Calculated properties

r2SCAN shifted to the HSE06 gap gives cubic Fr₂TlAlH₆ [Fm-3m] a direct optical absorption coefficient α at λ = 589 nm of 0.00 per μm and an ideal PCE at 0.5 μm absorber thickness (direct transitions only) of 4.7 %.
r2SCAN shifted to the HSE06 gap gives LiSiB [F-43m] a direct optical absorption coefficient α at λ = 589 nm of 0.00 per μm and an ideal PCE at 0.5 μm absorber thickness (direct transitions only) of 0.3 %.
r2SCAN+rVV10 shifted to the HSE06 gap predicts that Fr2NaAmBr6 [Fm-3m] has a direct optical absorption coefficient α at λ = 589 nm of 0.00 per μm and an ideal PCE at 0.5 μm absorber thickness (direct transitions only) of 5.4 %.
r2SCAN+rVV10 shifted to the HSE06 gap gives cubic LiAu₃ZrTe₄ [P-43m] a direct optical absorption coefficient α at λ = 589 nm of 6.3 per μm and an ideal PCE at 0.5 μm absorber thickness (direct transitions only) of 28.2 %.
r2SCAN shifted to the HSE06 gap + SOC gives cubic Pb₂Ir₂O₇ [Fd-3m] a direct optical absorption coefficient α at λ = 589 nm of 70 per μm and an ideal PCE at 0.5 μm absorber thickness (direct transitions only) of 15.6 %.
r2SCAN+U shifted to the HSE06 gap gives K2LiUBr6 [Fm-3m] a direct optical absorption coefficient α at λ = 589 nm of 0.00 per μm and an ideal PCE at 0.5 μm absorber thickness (direct transitions only) of 4.7 %.
r2SCAN shifted to the HSE06 gap predicts that cubic K₄AgNp₃O₁₂ [Im-3m] has a direct optical absorption coefficient α at λ = 589 nm of 0.00 per μm and an ideal PCE at 0.5 μm absorber thickness (direct transitions only) of 3.7 %.
r2SCAN+U shifted to the HSE06 gap gives cubic Tl₂NiInF₆ [Fm-3m] a direct optical absorption coefficient α at λ = 589 nm of 0.00 per μm and an ideal PCE at 0.5 μm absorber thickness (direct transitions only) of 4.0 %.